First-principles data

Formula & Symmetry & Functional & Remark & Result \\
\hline
CsCl-type TlY & Pm-3m & r2SCAN & - & unit cell volume 53.87 Å³; number of atoms in the cell 2 \\
WVN & P4/nmm & PBEsol & - & unit cell volume (6 atoms) 65.25 Å³ \\
BaCoS$_2$O$_8$ & P-3 & r²SCAN+U & - & volume of the unit cell (Z = 1) 161.2 Å³ \\
Au3Cu2 & P-3m1 & EAM (force field) & - & conventional cell volume 79.72 Å³; number of formula units Z 1; volume per atom 15.94 Å³ \\
Zr$_2$TaTe$_6$ & P-3m1 & rVV10 & - & volume of the unit cell 271.0 Å³; number of atoms in the cell 9; volume per atom 30.11 Å³ \\
Ga$_2$NP & P1 & r2SCAN & - & cell volume (8 atoms) 123.0 Å³; volume per atom 15.37 Å³ \\
CoIrRu & Imm2 & PBE & - & cell volume V (6 atoms) 78.12 Å³ \\
Na6SrBr8 & Fm-3m & r²SCAN+rVV10 & - & unit cell volume 1680 Å³; number of atoms in the cell 60; volume per atom 28.00 Å³ \\
SrCa2Au5 & Amm2 & r2SCAN & - & cell volume V 380.2 Å³; number of formula units Z 2 \\
V2WBr12 & C2/m & r²SCAN+U+rVV10 & - & volume of the unit cell 854.7 Å³; number of atoms in the cell 30 \\
CoZnP$_2$O$_7$ & P1 & PBEsol & doubtful & volume of the unit cell 122.5 Å³; number of atoms in the cell 11 \\
Hg$_2$Ge$_2$Sb$_3$P & C2 & r²SCAN+rVV10 & - & conventional cell volume 456.3 Å³; number of formula units Z 2; volume per atom 28.52 Å³ \\
CuYS$_2$ & R-3m & r2SCAN & - & unit cell volume (hexagonal axes, Z = 3) 304.9 Å³ \\
MoTeSe & P-3m1 & r²SCAN+D4 & - & unit-cell volume (Z = 2) 139.5 Å³ \\
Ru$_2$AlTi & C2/m & HISS & - & unit cell volume (Z = 2) 108.1 Å³; volume per atom 13.51 Å³ \\
zinc-blende germanium carbide & F-43m & PBE & - & conventional cell volume (Z = 4) 97.66 Å³ \\
Al$_2$Pd$_9$Sb & P4/mmm & r2SCAN & - & volume of the unit cell 180.8 Å³; number of formula units Z 1 \\
NiSbSn & R-3m & PET-OMAD-S (machine-learned potential) & - & cell volume (hexagonal axes, Z = 6) 370.1 Å³ \\
ZnPb$_3$S$_2$Se$_2$ & R3m & r2SCAN & - & cell volume (hexagonal axes, Z = 3) 624.4 Å³ \\
InMgCa & Pnma & r2SCAN & - & volume of the conventional unit cell (Z = 4) 329.9 Å³ \\
lutetium orthoniobate (LuNbO$_4$) & I4$_1$/amd & HSE06 & - & cell volume V (Z = 4) 337.9 Å³ \\
SnAsGe$_2$ & Pmm2 & LDA & - & unit-cell volume 81.61 Å³; number of formula units Z 1; volume per atom 20.40 Å³ \\
Hg$_3$Se$_2$S & Cm & N12 & - & unit cell volume 339.3 Å³; number of formula units Z 2 \\
CoLuC & P4$_2$/mmc & PBEsol & - & volume of the unit cell (6 atoms) 82.26 Å³; volume per atom 13.71 Å³ \\